Simulation summary

| compound | symmetry | theory | result |
|---|---|---|---|
| tetragonal SrCuO<sub>2</sub> | - | optB88-vdW | unit cell volume 53.69 Å³; number of atoms in the cell 4 |
| Li4Be2As2S | P-3m1 | HSE06+D3 | unit cell volume 124.5 Å³; number of formula units Z 1; volume per atom 13.83 Å³ |
| L21-ordered Fe<sub>2</sub>CoSi | - | r2SCAN meta-GGA | conventional cell volume (Z = 4) 178.6 Å³ |
| rock salt CsCl | - | SevenNet-l3i5 (machine-learned potential) | unit cell volume (Z = 4) 359.3 Å³; volume per atom 44.91 Å³ |
| BaInBi2 | Imm2 | DFT (PBE) | unit cell volume (Z = 4) 578.7 Å³; volume per atom 36.17 Å³ |
| HgTlAs<sub>3</sub>O<sub>6</sub> | R3, rhombohedral | HSE06 hybrid DFT | unit cell volume (hexagonal axes) 656.3 Å³; number of atoms in the cell 33; volume per atom 19.89 Å³ |
| LaIrIn | P-62m, hexagonal | DFT (PBE) | cell volume V (Z = 3) 212.3 Å³ |
| Zn<sub>2</sub>Fe<sub>3</sub>GaO<sub>8</sub> | R-3m, rhombohedral | r2SCAN+U | unit cell volume (hexagonal axes) 448.1 Å³; number of formula units Z 3 |
| Ba2MgZnSb4 | I-4m2 | r2SCAN+rVV10 | conventional cell volume 493.0 Å³; number of atoms in the cell 16 |
| Ni<sub>9</sub>As<sub>8</sub> | Fm-3m, cubic | DFT (PBEsol) | volume of the conventional unit cell 1059 Å³; number of formula units Z 4; volume per atom 15.58 Å³ |
| RuPt3 | Imm2 | SevenNet-0 (machine-learned potential) | unit cell volume 122.5 Å³; number of formula units Z 2 |
| SrCdO2 | Pnma | SevenNet-0 (machine-learned potential) | unit cell volume (16 atoms) 252.2 Å³ |
| ZnReS4 | P2/m | DFT (PBEsol) | volume of the conventional unit cell 99.70 Å³; number of formula units Z 1 |
| Ca3Mg2Ni2As4 | P-3m1 | r2SCAN meta-GGA | cell volume 229.4 Å³; number of formula units Z 1; volume per atom 20.85 Å³ |
| CrCo<sub>3</sub> | Pm-3m, cubic | r2SCAN meta-GGA | unit cell volume (Z = 1) 40.79 Å³ |
| InGa<sub>7</sub>Si<sub>8</sub>O<sub>28</sub> | P1, triclinic | r2SCAN meta-GGA | conventional cell volume 487.5 Å³; number of formula units Z 1 |
| TbFeO3 | Pnma | r2SCAN meta-GGA | conventional cell volume (20 atoms) 225.2 Å³ |
| D011 NiAl<sub>3</sub> | - | r2SCAN meta-GGA | conventional cell volume (16 atoms) 228.6 Å³ |
| GaAlAs<sub>2</sub> | Pmm2, orthorhombic | PET-OMat-S (machine-learned potential) | cell volume 284.1 Å³; number of formula units Z 3; volume per atom 23.67 Å³ |
| zinc blende CdS | - | DFT (PBE) | volume of the conventional unit cell 209.1 Å³; number of formula units Z 4 |
| In | P6<sub>3</sub>/mmc, hexagonal | DFT (PBE) | cell volume 110.1 Å³; number of atoms in the cell 4 |
| K3Al2SbTe3 | C2 | HSE06+D3 | cell volume 1198 Å³; number of formula units Z 4 |
| Pt<sub>3</sub>Ag<sub>5</sub> | P4/mmm, tetragonal | rMS-RPBEl | cell volume V (Z = 1) 129.9 Å³ |
| UCs4Se5 | I4 | r2SCAN+rVV10 | volume of the conventional unit cell 793.6 Å³; number of atoms in the cell 20 |